Sc₁₀CuAu [I4/mmm, No. 139]; PET-OMat-S (machine-learned potential); cell volume (Z = 2) 546.3 Å³
InGe [P-1]; r²SCAN; cell volume 1824 Å³; number of atoms in the cell 72
LiLaSiO₄ [I4̄, No. 82]; r²SCAN; cell volume 173.2 Å³; number of formula units Z 2
Cs₂NaTaSe₄ [I4̄2m, No. 121]; vdW-DF3-opt1; cell volume (Z = 2) 534.7 Å³
ScAgCuAl [F4̄3m, No. 216]; HSE; cell volume 263.7 Å³; number of formula units Z 4
Sc₂Ir₂Ga [Immm, No. 71]; r²SCAN; cell volume 176.9 Å³; number of formula units Z 2; volume per atom 17.69 Å³
H₄Hg₂N₂BrCl [Pmm2, No. 25]; PET-OMAD-S (machine-learned potential); cell volume 154.4 Å³; number of formula units Z 1
Ag₆BiSbSe₆ [R3, No. 146]; GGA-PBE; cell volume (hexagonal axes) 1083 Å³; number of atoms in the cell 42; volume per atom 25.80 Å³
FeN [I4/mmm]; r²SCAN; cell volume 35.66 Å³; number of atoms in the cell 4
LiBa₂IrP [P6₃/mmc, No. 194]; GGA-PBE; cell volume (10 atoms) 281.6 Å³; volume per atom 28.16 Å³
CdZn3Se4 [P-43m]; r2SCAN+rVV10; cell volume (8 atoms) 190.8 Å³
HgZn₂S₃ [Fdd2, No. 43]; MACE-MPA-0+D3(BJ) (machine-learned potential); cell volume 2054 Å³; number of atoms in the cell 96
W₂FeAl₂Si₄ [I4/mmm, No. 139]; r²SCAN; cell volume 239.4 Å³; number of formula units Z 2
HfZrTaN3 [C2/c]; GGA-PBEsol; cell volume 268.3 Å³; number of atoms in the cell 24
Ru₆ZnSi [P4/mmm, No. 123]; GGA-PBEsol; cell volume 105.4 Å³; number of formula units Z 1
CdZnS₂ [P4̄m2, No. 115]; r²SCAN; cell volume 89.34 Å³; number of formula units Z 1